First-principles data

crystal & symmetry & system & method & remark & result \\
\hline
Nd$_{2}$MgTiO$_{6}$ & P2$_{1}$/c & - & DFT-r2SCAN & - & conduction-band effective mass along b 1.9 m0; electron effective mass at 8° from the c axis 3.9 m0; electron mass in a direction 8° away from the perpendicular to the b–c plane 9.2 m0 \\
BaPt$_{5}$ (0001) & P6/mmm & outermost layer half a layer of BaPt$_{2}$, subsurface 3 Pt & DFT-r2SCAN & - & displacement of surface barium atoms away from the middle of the slab -0.23 angstrom; displacement of surface platinum atoms away from the middle of the slab -0.10 angstrom \\
La$_{3}$Al$_{2}$Sn$_{2}$ & Immm & - & DFT-r2SCAN & - & E$_{f}$ -0.76 eV atom⁻¹ \\
MnFe$_{3}$Pt$_{12}$ & P4/mmm & - & DFT-r2SCAN & - & shear elastic modulus 92.4 GPa; Young's modulus 246 GPa; Poisson's ratio ν 0.33; mass density 18.1 g/cm3; K 243 GPa; A^U 0.40 \\
ZrIr4Zn2Ge & P4/mmm & - & DFT-r2SCAN & - & electron occupation of the 4s subshell per germanium atom 1.4; occupied Ge 4s band center relative to the Fermi level -10.45 eV; electron occupation of the 4p subshell per germanium atom 3.0; occupied Ge 4p band center relative to the Fermi level -5.44 eV \\
BaCrSbO$_{6}$ & P312 & - & r2SCAN+U & - & energy above the hull (EAH) 173 meV per atom; mass density 5.11 g/cm3; formation enthalpy with spin-orbit coupling -2.107 eV atom⁻¹ \\
Si$_{0.22}$C$_{0.67}$H$_{0.11}$ glass (mass density 2.117 g cm⁻³) & - & - & r2SCAN+rVV10 & a learned potential made the glass & p -1.4 GPa \\
Mn$_{5}$Ga$_{3}$ & Cmmm & - & DFT-r2SCAN & - & DOS(E$_{F}$) 0.58 per eV per atom \\
Mg$_{8}$InBi$_{6}$ & R$\bar{3}$ & - & r2SCAN+rVV10 & - & avg. Im ε$_{inter}$ for λ from 800 to 2500 nm 7.9 \\
Ta$_{2}$NbMn$_{9}$ & P1 & - & DFT-r2SCAN & - & electron occupation of the 5d subshell per tantalum atom 4.2; occupied Ta 5d band center relative to the Fermi level -2.27 eV; electron occupation of the 4d subshell per niobium atom 4.5; occupied Nb 4d band center relative to the Fermi level -2.14 eV; electron occupation of the 3d subshell per manganese atom 5.7; occupied Mn 3d band center relative to the Fermi level -2.78 eV \\
Ta$_{3}$MoSe$_{2}$S$_{6}$ & Imm2 & - & r2SCAN+rVV10 & - & orbital-resolved DOS at E$_{F}$ for Ta 5d (eV⁻¹ per Ta atom) 0.58; orbital-resolved DOS at E$_{F}$ for Mo 4d (eV⁻¹ per Mo atom) 0.85; orbital-resolved DOS at E$_{F}$ for Se 4p (eV⁻¹ per Se atom) 0.12; orbital-resolved DOS at E$_{F}$ for S 3p (eV⁻¹ per S atom) 0.075 \\
BaPdS$_{2}$ & Cmcm & F dopant on a S site (FS), in the growth that favours it most & r2SCAN+rVV10 with HSE06 band edges & - & formation energy E$_{f}$ of the defect with charge +1 for a Fermi level at the top of the valence band 1.01 eV; formation energy E$_{f}$ of the defect with charge 0 for a Fermi level at the top of the valence band 1.79 eV; formation energy E$_{f}$ of the defect with charge -1 for a Fermi level at the top of the valence band 2.60 eV \\